Computed values

compound  symmetry  case  theory  remark  result
CuNiO₆Te  P4₂nm  -  r²SCAN+U  -  sizes of spin moments (with spin-orbit coupling, Cu) 0.99 μB; sizes of spin moments (with spin-orbit coupling, Ni) 1.03 μB; sizes of spin moments (with spin-orbit coupling, O) 0.17 μB; net spin moment (with spin-orbit coupling) 1.00 μB per formula unit
CsCm₂Ti₂NbO₁₀  Cm  -  r2SCAN  -  distance to the next valence band of its spin 0.00 eV
La2ThRe2N6  I4/mmm  -  HSE06  -  calculated band gap 0.00 eV
spinel CoCr₂O₄  Fd-3m  at 300 K  r²SCAN+U  -  frequency below which heat is carried (50%) 86 cm-1; frequency below which heat is carried (90%) 240 cm-1
Bi₂Ir  Pnnm  -  r²SCAN+rVV10  -  interband ε2 (0.5 eV) 25; interband ε2 (0.75 eV) 16; interband ε2 (1 eV) 20; interband ε2 (1.25 eV) 18; interband ε2 (1.5 eV) 18; interband ε2 (2 eV) 19
BiGd₃O₃  C2/m  -  r2SCAN  -  net magnetic moment 0.00 μB per atom
Hf₂N₂S  P6₃/mmc  at 600 K  r2SCAN  -  frequency below which heat is carried (50%) 82 cm-1; frequency below which heat is carried (90%) 193 cm-1
BiGd₃I₄O₄  Amm2  -  r²SCAN+rVV10  -  electrons per atom (filled shells, Gd 5d) 1.4; band centre from the valence band top (filled shells, Gd 5d) -3.12 eV; electrons per atom (filled shells, Gd 4f) 7.1; band centre from the valence band top (filled shells, Gd 4f) -3.63 eV; electrons per atom (filled shells, Bi 6s) 1.8; band centre from the valence band top (filled shells, Bi 6s) -8.75 eV
(001)-oriented Ge₂Se₇Sr₃ surface  P2₁/c  -  r²SCAN+rVV10  -  surface energy 0.49 J/m²
AsPtSr  P-6m2  -  r2SCAN  -  interband ε2 (3 eV) 6.4; interband ε2 (5 eV) 5.6
BiCl₆KMn  P312  spins alternating (0001) planes  PBEsol  -  calculated band gap 2.41 eV
SeTe₂  R3m  -  r²SCAN+rVV10 and r²SCAN  signs depend on the cell's orientation  piezoelectric strain coefficient (d15) 32.3 pC/N; piezoelectric strain coefficient (d22) -21.3 pC/N; piezoelectric strain coefficient (d31) 1.0 pC/N; piezoelectric strain coefficient (d33) -15.1 pC/N